First-principles data

Hf1 Nb1 Ni2 (P4/mmm, #123) was studied in r2SCAN meta-GGA, where its cell volume equals 60.48 Å³ and its number of formula units Z equals 1.
Sn3Si2 (R3m) was studied in N12, where its cell volume (hexagonal axes) equals 844.9 Å³, its number of formula units Z equals 6 and its volume per atom equals 28.16 Å³.
Within r2SCAN meta-GGA, C8 Sc3 V6 (R-3, #148) is found to have a cell volume (hexagonal axes) of 543.7 Å³ and a number of formula units Z of 3.
Within r2SCAN meta-GGA, Cr2 H1 N2 Ti1 (P-3m1, #164) is found to have a cell volume (Z = 1) of 52.92 Å³ and a volume per atom of 8.820 Å³.
Within HISS, Pb3Se4 (Pbam) (remark: doubtful: it relaxed to a cell whose proportions differ from the given one's by over 8%) is found to have a cell volume (14 atoms) of 421.6 Å³.
Within r2SCAN meta-GGA, Bi2 La1 Li1 (P4/nmm, #129) is found to have a cell volume (Z = 2) of 230.2 Å³.
Within SCAN, CsCl-type AlRu is found to have a cell volume of 26.06 Å³, a number of atoms in the cell of 2 and a volume per atom of 13.03 Å³.
Within r2SCAN+D4, Ge1 I2 Te3 (P-3m1, #164) is found to have a cell volume (6 atoms) of 213.9 Å³.
S1 Se2 Y2 (C2/m, #12) was studied in mBEEF, where its cell volume (Z = 4) equals 566.4 Å³.
Bi2 Ta5 V1 (I4/mcm, #140) was studied in r2SCAN+rVV10, where its cell volume equals 608.3 Å³ and its number of formula units Z equals 4.
O2 Rb1 V1 (I-42d, #122) was studied in r2SCAN meta-GGA, where its cell volume (Z = 4) equals 269.4 Å³.
Within r2SCAN meta-GGA, SnMgSeTe (P63mc) is found to have a cell volume (8 atoms) of 255.1 Å³.
Within DFT (PBEsol), Al1 Ga3 In4 Sb8 (P-4m2, #115) is found to have a cell volume of 505.6 Å³, a number of formula units Z of 1 and a volume per atom of 31.60 Å³.
Within r2SCAN meta-GGA, Ir1 Sr3 Zn3 (Imm2, #44) is found to have a cell volume (Z = 2) of 386.5 Å³ and a volume per atom of 27.61 Å³.
Within HSE06+D3, TeSe2 (R-3m) is found to have a cell volume (hexagonal axes) of 253.2 Å³ and a number of formula units Z of 3.
Cl1 F1 Li2 (P4/mmm, #123) was studied in SevenNet-l3i5 (machine-learned potential), where its cell volume (Z = 1) equals 52.13 Å³ and its volume per atom equals 13.03 Å³.
Within r2SCAN meta-GGA, Cl1 In1 O3 Ra2 (P4/nmm, #129) is found to have a cell volume of 287.4 Å³ and a number of formula units Z of 2.
Al3 As2 Ga1 P2 (Pmm2, #25) was studied in r2SCAN meta-GGA, where its cell volume equals 172.8 Å³ and its number of formula units Z equals 1.
Within r2SCAN meta-GGA, Au1 In1 O2 (R-3m, #166) is found to have a cell volume (hexagonal axes) of 177.0 Å³, a number of formula units Z of 3 and a volume per atom of 14.75 Å³.
Within MACE-MPA-0 (machine-learned potential), Cr1 Mo1 O8 Sm2 (I-4m2, #119) is found to have a cell volume (24 atoms) of 368.0 Å³.
Within DFT (PBEsol), Cu1 Pd1 Sb1 Sn1 (P3m1, #156) is found to have a cell volume of 76.95 Å³ and a number of formula units Z of 1.
Within DFT-LDA, Ge1 Se4 Sn1 (I-4, #82) is found to have a cell volume of 319.6 Å³ and a number of formula units Z of 2.
Cu4 O5 (C2/m, #12) was studied in r2SCAN meta-GGA, where its cell volume equals 369.7 Å³ and its number of atoms in the cell equals 36.
S1 Ti2 (P6_3/mmc, #194) was studied in DFT (PBEsol), where its cell volume equals 93.15 Å³, its number of formula units Z equals 2 and its volume per atom equals 15.53 Å³.